Computed values

crystal & space group & functional & remark & result \\
\hline
CdSSeSn & P2/m & MACE-MPA-0 (machine-learned potential) & - & G_VRH 19.60 GPa; Hill-averaged Young's modulus 52.84 GPa; Poisson's ratio from the Hill-averaged bulk and shear moduli 0.348; longitudinal sound speed in the polycrystalline material 3.808 km s⁻¹; transverse acoustic velocity v_T in polycrystalline form 1.837 km s⁻¹; Debye temperature from elastic wave velocities 211.8 K \\
BiCuO2 & P63/mmc & PET-OMat-S+D3(BJ) (machine-learned potential) & - & G_VRH 19.10 GPa; Hill-averaged Young's modulus 54.08 GPa; elastic stiffness coefficient c11 134.7 GPa; elastic stiffness coefficient c12 74.14 GPa; elastic stiffness coefficient c13 90.63 GPa; elastic stiffness coefficient c33 215.5 GPa \\
Bi2Cs2K2Zn & R-3m & N12 & - & G_VRH 4.98 GPa; Hill-averaged Young's modulus 12.64 GPa; elastic stiffness coefficient c11 16.12 GPa; elastic stiffness coefficient c12 6.04 GPa; elastic stiffness coefficient c13 2.71 GPa \\
InBi & Fm-3m & PET-OMAD-S (machine-learned potential) & - & G_VRH 16.86 GPa; Hill-averaged Young's modulus 45.27 GPa; elastic stiffness coefficient c11 108.8 GPa; elastic stiffness coefficient c12 17.48 GPa; elastic stiffness coefficient c44 7.34 GPa; Poisson's ratio from the Hill-averaged bulk and shear moduli 0.343 \\
PbSSeSn & C2/m & GGA-PBEsol & - & G_VRH 31.98 GPa; Hill-averaged Young's modulus 80.81 GPa; maximum phonon frequency at Γ (simulation cell) 199.7 cm⁻¹; Poisson's ratio from the Hill-averaged bulk and shear moduli 0.264; longitudinal sound speed in the polycrystalline material 3.773 km s⁻¹; transverse acoustic velocity v_T in polycrystalline form 2.138 km s⁻¹ \\
Co5Hg & Cmmm & MACE-MPA-0 (machine-learned potential) & - & G_VRH 70.60 GPa; Hill-averaged Young's modulus 185.7 GPa; Poisson's ratio from the Hill-averaged bulk and shear moduli 0.315; longitudinal sound speed in the polycrystalline material 4.910 km s⁻¹; transverse acoustic velocity v_T in polycrystalline form 2.551 km s⁻¹; Debye temperature from elastic wave velocities 364.9 K \\
BrCl2Cu2HgI & P1 & GFN1-xTB (tight binding) & - & G_VRH 8.34 GPa; Hill-averaged Young's modulus 21.68 GPa; maximum phonon frequency at Γ (simulation cell) 243.6 cm⁻¹; ΔH_mix relative to Cu2HgBr3I (P1) and Cu2HgCl3I (P1) 0.153 meV/atom; Poisson's ratio from the Hill-averaged bulk and shear moduli 0.300; longitudinal sound speed in the polycrystalline material 2.397 km s⁻¹ \\
Sr2Ag2TiSe5 & C2/m & SevenNet-l3i5 (machine-learned potential) & - & G_VRH 17.71 GPa; Hill-averaged Young's modulus 47.68 GPa; Poisson's ratio from the Hill-averaged bulk and shear moduli 0.346; longitudinal sound speed in the polycrystalline material 3.685 km s⁻¹; transverse acoustic velocity v_T in polycrystalline form 1.787 km s⁻¹; Debye temperature from elastic wave velocities 204.6 K \\
As2CrCu3 & P-4m2 & PET-OMat-S (machine-learned potential) & - & G_VRH 35.60 GPa; Hill-averaged Young's modulus 95.98 GPa; elastic stiffness coefficient c11 152.1 GPa; elastic stiffness coefficient c12 65.29 GPa; elastic stiffness coefficient c13 80.51 GPa; elastic stiffness coefficient c33 206.4 GPa \\
CrZr5 & Cmmm & PET-OMat-S (machine-learned potential) & doubtful: it relaxed to a cell whose proportions differ from the given one's by over 8% & G_VRH 30.64 GPa; Hill-averaged Young's modulus 82.54 GPa; Poisson's ratio from the Hill-averaged bulk and shear moduli 0.347; longitudinal sound speed in the polycrystalline material 4.449 km s⁻¹; transverse acoustic velocity v_T in polycrystalline form 2.153 km s⁻¹; Debye temperature from elastic wave velocities 260.0 K \\
GeLa2PTe2Y2 & P2/m & PET-OMat-S (machine-learned potential) & - & G_VRH 35.05 GPa; Hill-averaged Young's modulus 88.09 GPa; maximum phonon frequency at Γ (simulation cell) 253.8 cm⁻¹; ΔH_mix relative to La4GePTe2 (P2/m) and Y4GePTe2 (P2/m) 21.62 meV/atom; Poisson's ratio from the Hill-averaged bulk and shear moduli 0.257; longitudinal sound speed in the polycrystalline material 4.312 km s⁻¹ \\
CdO6PbTe & P312 & MACE-MPA-0 (machine-learned potential) & - & G_VRH 39.04 GPa; Hill-averaged Young's modulus 103.8 GPa; elastic stiffness coefficient c11 204.9 GPa; elastic stiffness coefficient c12 116.0 GPa; elastic stiffness coefficient c13 55.51 GPa; elastic stiffness coefficient c33 115.5 GPa \\
As5Ga6InP2 & Imm2 & PET-MAD-S 1.6 (machine-learned potential) & - & G_VRH 40.24 GPa; Hill-averaged Young's modulus 100.1 GPa; Poisson's ratio from the Hill-averaged bulk and shear moduli 0.244; Vickers hardness predicted by an empirical model 6.076 GPa; longitudinal sound speed in the polycrystalline material 4.854 km s⁻¹; transverse acoustic velocity v_T in polycrystalline form 2.825 km s⁻¹ \\
NPdV3 & Pm-3m & MACE-MPA-0 (machine-learned potential) & - & G_VRH 81.94 GPa; Hill-averaged Young's modulus 217.8 GPa; elastic stiffness coefficient c11 340.1 GPa; elastic stiffness coefficient c12 148.9 GPa; elastic stiffness coefficient c44 73.91 GPa; Poisson's ratio from the Hill-averaged bulk and shear moduli 0.329 \\
BiNaSTe & R3m & SevenNet-0 (machine-learned potential) & - & G_VRH 11.86 GPa; Hill-averaged Young's modulus 31.17 GPa; elastic stiffness coefficient c11 52.13 GPa; elastic stiffness coefficient c12 23.02 GPa; elastic stiffness coefficient c13 17.96 GPa; elastic stiffness coefficient c33 35.38 GPa \\
Hg4STe3 & P3m1 & r²SCAN & - & G_VRH 12.20 GPa; Hill-averaged Young's modulus 33.45 GPa; elastic stiffness coefficient c11 59.32 GPa; elastic stiffness coefficient c12 38.48 GPa; elastic stiffness coefficient c13 29.89 GPa; elastic stiffness coefficient c33 75.33 GPa \\